Calculated properties

compound	space group	system	measured	theory	remark	result
Fe2LiCsBr8	C2/m	-	-	r2SCAN+U+rVV10	-	ΔHf -1.07 eV/atom
MgCaSrAsP	Cmc21	T/K = 600	-	r2SCAN+rVV10	-	single-grain lattice thermal conductivity κl (a axis, 100 nm grain) 1.4 W m-1 K-1; b-axis κph within one 100 nm crystallite 0.90 W m-1 K-1; intragrain lattice thermal conductivity along c for a grain size of 100 nm 1.1 W m-1 K-1
CuAu6In	P4/mmm	-	-	r2SCAN meta-GGA	metallic, and in good metals electrons carry most of the heat	bulk/shear modulus ratio 9.61; speed of longitudinal sound waves 3.12 km s⁻¹; transverse wave speed cT 0.94 km s⁻¹; Debye velocity 1.07 km s⁻¹; TD 124 K; κ_min 0.42 W m-1 K-1
Bi2O3	Pbcn	-	Bi2O3 (P21/c): cohesive energy 1735.6 kJ/mol (298 K, standard enthalpy of atomisation), formation enthalpy -577 kJ/mol, or -1.196 eV/atom (298 K); Bi2O3 (bismite, P21/c): density 9 g/cm³	r2SCAN+rVV10	-	ΔE_hull 48 meV/atom; cohesion energy 4.03 eV/atom; density 9.08 g cm⁻³; spin-orbit-corrected formation energy per atom -1.129 eV/atom
MoLaN3	R3c	-	-	r2SCAN meta-GGA	-	B0 151 GPa
Be2CdSe3	Fdd2	mobile holes (h⁺)	-	HSE06 with spin–orbit coupling	-	thermoelectric power at 900 K and a carrier density of 1e+18 cm⁻³ 658 μV K⁻¹; thermoelectric power at 900 K and a carrier density of 1e+19 cm⁻³ 460 μV K⁻¹; thermoelectric power at 900 K and a carrier density of 1e+20 cm⁻³ 269 μV K⁻¹; thermoelectric power at 900 K and a carrier density of 1e+21 cm⁻³ 107 μV K⁻¹
AlMnVB2	Amm2	-	-	r2SCAN meta-GGA	-	bulk resistivity times mean free path along the axis where the product is largest 41.3 ×10⁻¹⁶ Ω m²
Mn3Ni2O8	C2/m	-	-	r2SCAN+U	-	magnetization M 0.38 μB/atom